First-principles data

At the DFT (r2SCAN) level, the palladium copper antimonide PdCu3Sb2 (space group #115) shows a volume of the unit cell of 100.3 Å³ and a number of formula units Z of 1.
At the r2SCAN+D3(BJ) level, LiBiOSe (space group #129) shows a volume of the unit cell of 139.2 Å³, a number of atoms in the cell of 8 and a volume per atom of 17.41 Å³.
According to r2SCAN+rVV10, the potassium platinum hydride K2PtH4 (space group #136) has a volume of the unit cell (14 atoms) of 245.3 Å³ and a volume per atom of 17.52 Å³.
At the r2SCAN+U+rVV10 level, β-iron(II) molybdate shows a volume of the unit cell of 653.3 Å³ and a number of formula units Z of 8.
At the DFT-PBEsol level, ordered Cs0.2Na0.8Cl (space group #71) shows a volume of the unit cell (20 atoms) of 528.4 Å³.
At the DFT (r2SCAN) level, Cs2RbSc9Hf6N18 (space group #162) shows a volume of the unit cell of 473.4 Å³ and a number of atoms in the cell of 36.
According to DFT (r2SCAN), hcp vanadium has a volume of the unit cell (2 atoms) of 27.35 Å³.
At the optB86b-vdW level, boron monosulfide (BS) (space group #160) shows a volume of the unit cell (hexagonal axes) of 164.5 Å³ and a number of formula units Z of 6.
At the DFT (r2SCAN) level, the magnesium hafnium tantalum carbide MgHf2Ta2C2 (space group #166) shows a volume of the unit cell (hexagonal axes, 42 atoms) of 668.6 Å³.
According to DFT-PBEsol, HgGe3C2 (space group #156) has a volume of the unit cell of 98.96 Å³, a number of formula units Z of 1 and a volume per atom of 16.49 Å³.
At the DFT (LDA) level, rock-salt LiBr (space group Fm-3m) shows a volume of the unit cell (8 atoms) of 150.5 Å³.
According to DFT (r2SCAN), intermetallic Cu6Sn5 (space group #15) has a volume of the unit cell (Z = 4) of 777.0 Å³ and a volume per atom of 17.66 Å³.
At the DFT-PBEsol level, the tantalum silicide TaSi (space group #65) shows a volume of the unit cell of 61.72 Å³ and a number of atoms in the cell of 4.
At the DFT (r2SCAN) level, NiOsAl2 (space group Fm-3m) shows a volume of the unit cell (16 atoms) of 203.0 Å³ and a volume per atom of 12.69 Å³.
According to DFT-PBE, TiSi4C5 (space group I-4m2) has a volume of the unit cell of 220.7 Å³ and a number of formula units Z of 2.
At the hybrid DFT (HSE06) level, Ag2AlF5 (space group Immm) shows a volume of the unit cell (Z = 2) of 218.6 Å³ and a volume per atom of 13.66 Å³.
According to hybrid DFT (HSE06), Hg2Pb3SSe4 (space group #160) has a volume of the unit cell (hexagonal axes) of 1026 Å³ and a number of formula units Z of 3.
At the DFT (r2SCAN) level, the palladium titanium oxide Pd2TiO6 (space group #12) shows a volume of the unit cell of 197.8 Å³ and a number of formula units Z of 2.
At the DFT-PBEsol level, In2Al2P3As (space group #35) shows a volume of the unit cell of 373.7 Å³, a number of formula units Z of 2 and a volume per atom of 23.35 Å³.
According to r2SCAN+rVV10, YNbO4 (space group P21) has a volume of the unit cell (Z = 2) of 142.0 Å³.
According to PET-OMat-S (machine-learned potential), intermetallic CrFe4Ni3 (space group #5) has a volume of the unit cell (Z = 2) of 180.4 Å³.
At the revTPSS level, the lead mercury telluride PbHg2Te3 (space group #164) shows a volume of the unit cell of 178.0 Å³, a number of formula units Z of 1 and a volume per atom of 29.67 Å³.
According to DFT (r2SCAN), indium bismuthide (InBi) (space group #166) has a volume of the unit cell (hexagonal axes, Z = 3) of 177.1 Å³.
According to DFT (r2SCAN), intermetallic Hf2AuAl3 (space group #166) has a volume of the unit cell (hexagonal axes, Z = 3) of 310.3 Å³.